Calculated properties

At the PBEsol+DMFT level, C12H12Br4CuN2 (P-1) shows a Sommerfeld parameter γ of 7.84 mJ/(mol K²). At the PBEsol+DMFT level, orthorhombic RhPtGe2 (No. 31) shows a Sommerfeld parameter γ of 1.616 mJ/(mol K²). At the PBEsol+DMFT level, B20 MnSi (No. 198) ((001) in-plane biaxial strain of +0.75%) shows a Sommerfeld parameter γ of 13.582 mJ/(mol K²). Measurements on unstrained MnSi (P213) find a Sommerfeld coefficient of 36 mJ/(mol K²). According to PBEsol+DMFT, trigonal Cu2Co (No. 164) has a Sommerfeld parameter γ of 48.84 mJ/(mol K²). According to PBEsol+DMFT, tetragonal ordered W0.5Mo0.5Si1.75Ge0.25 (No. 107) (pressure: 4.5 GPa) has a Sommerfeld parameter γ of 0.573 mJ/(mol K²). According to PBEsol+DMFT, a hexagonal ZrCoC(10-10) slab (No. 189) (slab thickness = 5.1 Å) has a Sommerfeld parameter γ of 11.997 mJ/(mol K²). At the PBEsol+DMFT level, orthorhombic Nb3B4 (No. 71) (+1.2% uniaxial deformation along [100]) shows a Sommerfeld parameter γ of 5.166 mJ/(mol K²). At the PBEsol+DMFT level, monoclinic LaFeC2 (No. 9) shows a Sommerfeld parameter γ of 14.328 mJ/(mol K²).